Computed values

We ran r2SCAN meta-GGA on Cl1 Cs1 Li2 Te1 (I4mm, No. 107) and found that its r2SCAN band gap without spin-orbit coupling is 3.17 eV.

We ran r2SCAN meta-GGA on Na2UW2O10 (P-1) and found that its r2SCAN band gap without spin-orbit coupling is 2.41 eV.

When ordered Rb₀.₅Li₀.₅NO₃ (C2/c, No. 15) is calculated with r2SCAN meta-GGA, the r2SCAN band gap without spin-orbit coupling is 3.82 eV.

We ran r2SCAN meta-GGA on I1 O6 Ra1 Tl1 (P312, No. 149) and found that its r2SCAN band gap without spin-orbit coupling is 2.10 eV.

We ran r2SCAN meta-GGA on orthorhombic germanium(II) telluride and found that its r2SCAN band gap without spin-orbit coupling is 0.30 eV. In the lab, GeTe (R3m) shows an optical gap of 0.8 eV (crystalline, approximate absorption edge, probably Burstein-shifted above the true gap).

When In3SiF7 (Cm) is calculated with r2SCAN meta-GGA, the r2SCAN band gap without spin-orbit coupling is 2.16 eV.

We ran r2SCAN meta-GGA on C₉H₁₀Br₂O (P1̄, No. 2) and found that its r2SCAN band gap without spin-orbit coupling is 3.22 eV.

When Bi1 O8 Sb1 Sc2 (Cmmm, No. 65) is calculated with r2SCAN meta-GGA, the r2SCAN band gap without spin-orbit coupling is 1.10 eV.

When dithallium triselenide (C2/c, No. 15) is calculated with r2SCAN meta-GGA, the r2SCAN band gap without spin-orbit coupling is 0.82 eV.

We ran r2SCAN meta-GGA on Cs2 O12 Po3 Ti1 (R3̄m, No. 166) and found that its r2SCAN band gap without spin-orbit coupling is 0.65 eV.

When F5 Mg4 N1 (C2/m, No. 12) is calculated with r2SCAN meta-GGA, the r2SCAN band gap without spin-orbit coupling is 2.71 eV.

When Na3Fe(NH3)(CN)5·7H2O (P-1) is calculated with r2SCAN meta-GGA, the r2SCAN band gap without spin-orbit coupling is 3.89 eV.

When O12 Ra4 Re1 Sc1 W1 (R3m, No. 160) is calculated with r2SCAN meta-GGA, the r2SCAN band gap without spin-orbit coupling is 2.35 eV.

We ran r2SCAN meta-GGA on F1 Na3 Se1 (Pm3̄m, No. 221) and found that its r2SCAN band gap without spin-orbit coupling is 2.96 eV.

When Cl8 H2 Pt1 Sr1 (P1̄, No. 2) is calculated with r2SCAN meta-GGA, the r2SCAN band gap without spin-orbit coupling is 1.97 eV.

When C₄H₇ON (P1̄, No. 2) is calculated with r2SCAN meta-GGA, the r2SCAN band gap without spin-orbit coupling is 5.26 eV.